First-principles data

Task: estimate the PBE result for NiFe (R-3m, no. 166).
Answer: magnetic moment 3.08 μB/formula unit

Q: What does r2SCAN give for TiGeO3 (R-3, no. 148)?
A: The total spin moment is 0.00 μB/formula unit.

Task: estimate the PBEsol result for RbBe2F5 (P31m, no. 157).
Answer: total spin moment 0.00 μB/formula unit

Task: estimate the r2SCAN result for HoCd3Pb (Cmmm, no. 65) (remark: 4f moments left out).
Answer: magnetic moment 0.00 μB/formula unit

Task: estimate the revTPSS result for MnFe (Pm-3m) (remark: other calculations of this phase find no net moment).
Answer: net moment 3.12 μB/formula unit

Task: estimate the r2SCAN result for Hf2GeO6 (C2/c, no. 15).
Answer: total spin moment per formula unit 0.00 μB

Q: What does rVV10 give for Co3Al2Si3O12 (Ia-3d, no. 230) (remark: in its own antiferromagnetic order)?
A: The total spin moment is 0.00 μB per formula unit.

Q: What does OFR2 give for Ba3RuFe2O9 (P-3m1, no. 164)?
A: The net magnetic moment is 10.19 μB per formula unit.

Q: What does r2SCAN+rVV10 give for Hf2GeSb3 (P-4m2)?
A: The net moment per formula unit is 0.00 μB.

Q: What does r2SCAN give for Nb6IrAs (Pm-3, no. 200)?
A: The total magnetic moment per formula unit is 0.00 μB.

Task: estimate the r2SCAN result for MnO2 (Fm-3m, no. 225) (remark: another spin order may be lower).
Answer: total spin moment 3.0 μB per formula unit

Task: estimate the r2SCAN result for Ta2Nb3S2 (I4/mmm, no. 139).
Answer: net magnetic moment 0.00 μB per formula unit

Task: estimate the r2SCAN result for Ho6AsP4 (Cmcm, no. 63) (remark: 4f moments left out).
Answer: total spin moment 0.00 μB per formula unit

Q: What does optPBE-vdW give for LaFe2AlO6 (P4/mmm, no. 123) (remark: another spin order may be lower)?
A: The magnetic moment is 5.32 μB/formula unit.

Task: estimate the r2SCAN result for ScZr2Pd (Cmcm).
Answer: total spin moment 0.00 μB per formula unit

Task: estimate the r2SCAN+rVV10 result for PbHfO3 (Amm2, no. 38).
Answer: net moment 0.00 μB/formula unit

Task: estimate the r2SCAN result for Pa2CrSi2 (Pbam, no. 55).
Answer: net magnetic moment per f.u. 0.00 Bohr magnetons

Q: What does PBE0 give for Gd(NO3)(OH)2 (P21, no. 4) (remark: in its own antiferromagnetic order)?
A: The magnetic moment is 0.00 μB per formula unit.

Task: estimate the r2SCAN result for TlNiCo2S6 (P-31m).
Answer: magnetic moment 0.00 μB per formula unit

Task: estimate the r2SCAN result for ScC (Cmcm).
Answer: total spin moment per formula unit 0.00 μB

Task: estimate the HSEsol result for TlLaSe2 (Amm2, no. 38).
Answer: net magnetic moment 0.00 μB per formula unit

Q: What does r2SCAN+rVV10 give for Rb2ZrSnTe4 (Ama2, no. 40)?
A: The net moment is 0.00 μB/formula unit.

Task: estimate the r2SCAN+U result for VSi2O6 (C2/c, no. 15) (remark: the magnetic order is undecided).
Answer: net magnetic moment 1.00 μB/formula unit

Task: estimate the r2SCAN+rVV10 result for K13Sc24S40 (P3m1).
Answer: total moment μ_tot 0.00 μB per formula unit